First-principles data

When Cm6NiSb2 (P-6) is calculated with r2SCAN meta-GGA, the density is 11.58 g/cm³, the energy above competing phases is 104 meV/atom, the cohesive energy is 4.16 eV/atom and the states at Fermi level is 0.66 per eV per atom. We ran HSE06 hybrid DFT on C on O's site in ZrO2 (Pca21) (site 4a at 0.13 0.43 0.36) (remark: further charges may be stable) and found that its zero phonon line (electron capture at charge +3) is 2.79 eV, its relaxation energy (electron capture at charge +3) is 1.16 eV, its mean phonon energy (electron capture at charge +3) is 69 meV, its lower bound on the Huang Rhys factor (electron capture at charge +3) is 16.8, its classical barrier to nonradiative capture (electron capture at charge +3) is 0.58 eV and its emission peak if radiative (electron capture at charge +3) is 1.63 eV. We ran r²SCAN+U+rVV10 on Y$_2$W$_2$O$_7$ (C2/m) and found that its formation energy is -3.0 eV per atom. Measurements on Sn (I41/amd) find a resistivity of 9.9 μΩ cm (tetragonal, single crystal, in the basal plane, 293 K) and a resistivity of 13.08 μΩ cm (white tin, single crystal, along c, 273 K). When beta-tin (I4$_1$/amd) is calculated with r2SCAN meta-GGA, the resistivity at 300 K (a) is 9.2 μΩ cm and the resistivity at 300 K (c) is 16 μΩ cm. When Sc on Ca's site in CaSc2S4 (Pnma) (in the growth that favours it most) is calculated with r²SCAN with HSE06 band edges, the formation energy with Fermi level in mid gap is 0.17 eV. We ran r²SCAN+rVV10 on a bilayer of HfSiTe and found that its normal stiffness is 44.8 GPa/nm, its shear stiffness is 30.7 GPa/nm and its gap between the layers' outermost nuclei is 3.09 Å. When Y$_2$PtZn (Amm2) is calculated with r2SCAN meta-GGA, the bulk modulus is 84 GPa. When LaNiAs$_2$(100) (P4/nmm) (5.9 Å thick layer) is calculated with DFT (PBEsol), the surface energy is 1.1 J/m². When Ba$_2$GaBiP (P2$_1$/m) is calculated with r²SCAN+rVV10, the shear modulus is 14.3 GPa, the Young's modulus is 36.5 GPa, the Poisson ratio is 0.28, the density is 5.61 g/cm³, the hydrostatic bulk modulus is 26.3 GPa and the universal anisotropy index is 1.0. When glassy La$_{0.54}$Si$_{0.39}$Ta$_{0.07}$O$_x$N$_y$ (N/(N+O) = 0.14) is calculated with a learned potential, the density is 5.254 g/cm³, the number density is 67.296 atoms/nm³ and the mean coordination of the cations is 5.891. When Fr2PdCl5 (P4/mmm) is calculated with r²SCAN+rVV10 shifted to the HSE06 gap, the onset of direct absorption at 10 per μm is 1.60 eV and the efficiency of an ideal solar cell 0.5 μm thick by direct absorption is 29.9 %. When SrPd$_2$Pt$_2$Ag (Imm2) is calculated with SevenNet-0 (machine-learned potential), the lowest optical phonon at the zone centre (negative if imaginary) is 51.30 cm⁻¹. When gallium phosphide (110) [F$\bar{4}$3m]/yttrium scandate (100) [Pnma] is calculated with r²SCAN+rVV10 with HSE06 band edges, the valence offset (film less substrate) is 2.67 eV and the conduction offset (film less substrate) is -1.42 eV. When La$_2$MgIr$_4$Ge$_3$ (P$\bar{4}$m2) is calculated with r2SCAN meta-GGA, the field gradient Vzz (La) is 5.28 ×10²¹ V/m², the field gradient's asymmetry (La) is 0.95, the quadrupole coupling size (La) is 26.3 MHz, the highest NQR line (La) is 5.08 MHz, the field gradient Vzz (Mg) is 0.10 ×10²¹ V/m² and the field gradient's asymmetry (Mg) is 0.00. We ran r²SCAN+rVV10 on C$_{13}$H$_{10}$Cl$_5$NO (P$\bar{1}$) and found that its field gradient Vzz (O) is 15.4 ×10²¹ V/m², its field gradient's asymmetry (O) is 0.45, its quadrupole coupling size (O) is 9.55 MHz, its highest NQR line (O) is 2.76 MHz, its field gradient Vzz (N) is -7.68 ×10²¹ V/m² and its field gradient's asymmetry (N) is 0.21. When CrHfAs$_2$ (P$\bar{3}$m1) is calculated with SevenNet-0 (machine-learned potential), the formation energy is -0.6 eV per atom.